DFT results

Task: estimate the MS-B86bl result for Hf3IrPdIn3 (P-6).
Answer: calculated band gap 0.00 eV

Q: What does r2SCAN with spin–orbit coupling give for Sr2ZnZrS5 (Cmc21) (remark: The undoped crystal's own electrons and holes change the coefficient by 10 μV/K or more up to 10¹⁸ per cm³ at 900 K, and the second set's often at heavier doping and lower temperature too. Those values hang on the gap, and on giving electrons and holes the same relaxation time. r2SCAN usually makes a gap too narrow. HSE06 gives these bands a gap of 1.73 eV)?
A: The undoped conductivity over relaxation time (a, 600 K) is 0.00011 ×10¹⁸ per Ω m s, the undoped conductivity over relaxation time (a, 900 K) is 0.011 ×10¹⁸ per Ω m s, the undoped conductivity over relaxation time (b, 600 K) is 1.2e-05 ×10¹⁸ per Ω m s, the undoped conductivity over relaxation time (b, 900 K) is 0.00081 ×10¹⁸ per Ω m s, the undoped conductivity over relaxation time (c, 600 K) is 4.3e-05 ×10¹⁸ per Ω m s and the undoped conductivity over relaxation time (c, 900 K) is 0.0034 ×10¹⁸ per Ω m s.